Formula  Symmetry  Functional  Result
Au3AsS3  R3c  PBEsol  conventional cell volume (hexagonal axes) 865.6 Å³; number of formula units Z 6
HgCd3S4  P3m1  Stillinger-Weber (force field)  conventional cell volume 199.3 Å³; number of formula units Z 1; volume per atom 24.91 Å³
Ba2Pd2Ag  C2/m  GAM  conventional cell volume 302.8 Å³; number of formula units Z 2
Cu6MnTaS8  P-4m2  r²SCAN  conventional cell volume 323.0 Å³; number of atoms in the cell 16; volume per atom 20.19 Å³
Zn4S3Cl2  Cmc21  r²SCAN+rVV10  conventional cell volume (36 atoms) 744.1 Å³
Ta8Pb  I4/mmm  PET-OMat-S (machine-learned potential)  conventional cell volume 342.2 Å³; number of atoms in the cell 18
Ba3P3O10Cl  Pca21  MS2  conventional cell volume (Z = 4) 1134 Å³
ZrTeHI  R3m  PET-OMat-S+D3(BJ) (machine-learned potential)  conventional cell volume (hexagonal axes, 12 atoms) 264.8 Å³
Ca3N  R-3c  r²SCAN  conventional cell volume (hexagonal axes, Z = 6) 632.2 Å³
KB6  Pm-3m  AM05  conventional cell volume (7 atoms) 74.34 Å³
Rb7V2I5Br6  C2/m  r²SCAN+U  conventional cell volume (Z = 2) 1670 Å³
B2 MgAg  Pm-3m  PBEsol  conventional cell volume 35.38 Å³; number of formula units Z 1
Sr2ZrPbO6  Amm2  SevenNet-0+D3(BJ) (machine-learned potential)  conventional cell volume 301.2 Å³; number of atoms in the cell 20
UVSe3  Pnma  r²SCAN  conventional cell volume 452.6 Å³; number of atoms in the cell 20
NbGe2  Cmcm  r²SCAN  conventional cell volume 201.0 Å³; number of formula units Z 4
Ba3Er2P4S16  Pbcn  PBE0  conventional cell volume 2533 Å³; number of formula units Z 4
Co3GeSe5  P2/m  r²SCAN  conventional cell volume (18 atoms) 300.1 Å³
KAg2MnCl8  P-1  r²SCAN+U+rVV10  conventional cell volume (Z = 1) 293.0 Å³
Rb2Ba3Sr3  R3m  AM05  conventional cell volume (hexagonal axes) 1364 Å³; number of formula units Z 3
RbYCuCl5  C2/c  r²SCAN+rVV10  conventional cell volume 904.3 Å³; number of atoms in the cell 32
RuAl2  I4/mmm  PBE  conventional cell volume 84.02 Å³; number of atoms in the cell 6; volume per atom 14.00 Å³
RhB2  Pmmn  rMS-RPBEl  conventional cell volume 55.19 Å³; number of formula units Z 2
Pt4PdNi3Si8  Pm  LDA  conventional cell volume 216.4 Å³; number of atoms in the cell 16
NiMn2Cl6  C2/m  r²SCAN+U  conventional cell volume 391.1 Å³; number of atoms in the cell 18
ZrGaAl  Pnma  r²SCAN  conventional cell volume 211.3 Å³; number of formula units Z 4
half-Heusler TaRuSb  -  r²SCAN+rVV10  conventional cell volume 231.1 Å³; number of formula units Z 4
Mn2NiCu  R3m  PBEsol  conventional cell volume (hexagonal axes, Z = 3) 127.1 Å³
LaAsSe3  Pnma  r²SCAN  conventional cell volume (Z = 4) 491.4 Å³
NaLi2Rh3O6  R-3  r²SCAN  conventional cell volume (hexagonal axes, 36 atoms) 368.4 Å³
GeO2  Cmcm  HSE06  conventional cell volume (Z = 8) 246.2 Å³
Ta3AlB8  P6/mmm  r²SCAN  conventional cell volume 107.9 Å³; number of atoms in the cell 12
ZnGaAsS  Pmn21  r²SCAN  conventional cell volume (8 atoms) 169.6 Å³